First-principles data

Within DFT (r2SCAN), Ba2CuP2O8 (C2/m) (at T = 600 K) is found to have a 50% thermal conductivity accumulation frequency of 50 cm^-1 and a 90% thermal conductivity accumulation frequency of 286 cm^-1. Within DFT (r2SCAN), CrMg2SrN4 (Pmn2_1) (at T = 600 K) is found to have a 50% thermal conductivity accumulation frequency of 59 cm^-1 and a 90% thermal conductivity accumulation frequency of 241 cm^-1. Within DFT (r2SCAN), spinel trizirconium tetranitride (at T = 300 K) is found to have a 50% thermal conductivity accumulation frequency of 58 cm^-1 and a 90% thermal conductivity accumulation frequency of 204 cm^-1. BiTlRb2 (P2_1/m) (at T = 300 K) was studied in r²SCAN+rVV10, where its 50% thermal conductivity accumulation frequency equals 16 cm^-1 and its 90% thermal conductivity accumulation frequency equals 40 cm^-1. Within DFT (r2SCAN), yttrium cyanamide (R-3c) (at T = 300 K) is found to have a 50% thermal conductivity accumulation frequency of 59 cm^-1. Within DFT (r2SCAN), Ru2GaSr6O12 (C2/m) (at T = 300 K) is found to have a 50% thermal conductivity accumulation frequency of 61 cm^-1 and a 90% thermal conductivity accumulation frequency of 192 cm^-1. GaSiTe (R-3m) (at T = 300 K) was studied in r²SCAN+rVV10, where its 50% thermal conductivity accumulation frequency equals 57 cm^-1 and its 90% thermal conductivity accumulation frequency equals 165 cm^-1. Within DFT (r2SCAN), KNaAl2O9As2 (Pnma) (at T = 300 K) is found to have a 90% thermal conductivity accumulation frequency of 550 cm^-1. Within r²SCAN+U, delafossite CuCoO2 (R-3m) (at 300 K) is found to have a 50% thermal conductivity accumulation frequency of 137 cm^-1 and a 90% thermal conductivity accumulation frequency of 286 cm^-1. Within DFT (r2SCAN), SnMgNd2O6 (P2_1/c) (at T = 300 K) is found to have a 50% thermal conductivity accumulation frequency of 53 cm^-1 and a 90% thermal conductivity accumulation frequency of 136 cm^-1. ZrTeO5 (C2/c) (at T = 300 K) was studied in DFT (r2SCAN), where its 50% thermal conductivity accumulation frequency equals 93 cm^-1 and its 90% thermal conductivity accumulation frequency equals 204 cm^-1. Within DFT (r2SCAN), MgBa2O3 (C2/c) (at T = 300 K) is found to have a 50% thermal conductivity accumulation frequency of 43 cm^-1 and a 90% thermal conductivity accumulation frequency of 296 cm^-1. Within r²SCAN+U, calcite-type vanadium(III) borate (at T = 600 K) is found to have a 50% thermal conductivity accumulation frequency of 154 cm^-1 and a 90% thermal conductivity accumulation frequency of 300 cm^-1. Within DFT (r2SCAN), Ca2MgC3O9 (P31c) (at T = 300 K) is found to have a 50% thermal conductivity accumulation frequency of 78 cm^-1. PtNi3Si4 (P2_1/m) (at T = 300 K) was studied in DFT (r2SCAN), where its 50% thermal conductivity accumulation frequency equals 56 cm^-1 and its 90% thermal conductivity accumulation frequency equals 130 cm^-1. Within r²SCAN+rVV10, CuAu-ordered copper indium ditelluride (P-4m2) (at T = 300 K) is found to have a 50% thermal conductivity accumulation frequency of 34 cm^-1 and a 90% thermal conductivity accumulation frequency of 69 cm^-1. zinc-blende ZnSe (F-43m) (at 300 K) was studied in DFT (r2SCAN), where its 50% thermal conductivity accumulation frequency equals 48 cm^-1 and its 90% thermal conductivity accumulation frequency equals 103 cm^-1. Ba6Mg7F26 (Immm) (at 300 K) was studied in DFT (r2SCAN), where its 50% thermal conductivity accumulation frequency equals 67 cm^-1 and its 90% thermal conductivity accumulation frequency equals 344 cm^-1. Within DFT (r2SCAN), TiRhBiO6 (P312) (at T = 600 K) is found to have a 50% thermal conductivity accumulation frequency of 61 cm^-1 and a 90% thermal conductivity accumulation frequency of 165 cm^-1. Within DFT (r2SCAN), ordered Ba0.5Sr0.5Si2 (Pnma) (at T = 300 K) is found to have a 50% thermal conductivity accumulation frequency of 34 cm^-1 and a 90% thermal conductivity accumulation frequency of 79 cm^-1. IrCrFeO6 (P-31c) (at T = 600 K) was studied in r²SCAN+U, where its 50% thermal conductivity accumulation frequency equals 74 cm^-1 and its 90% thermal conductivity accumulation frequency equals 200 cm^-1. BaCO3 (R3m) (at 300 K) was studied in DFT (r2SCAN), where its 50% thermal conductivity accumulation frequency equals 54 cm^-1 and its 90% thermal conductivity accumulation frequency equals 105 cm^-1. Within DFT (r2SCAN), BaSc2P4O14 (P-1) (at T = 300 K) is found to have a 50% thermal conductivity accumulation frequency of 75 cm^-1 and a 90% thermal conductivity accumulation frequency of 297 cm^-1. CrSbTe (P2_13) (at T = 600 K) was studied in DFT (r2SCAN), where its 50% thermal conductivity accumulation frequency equals 55 cm^-1 and its 90% thermal conductivity accumulation frequency equals 83 cm^-1.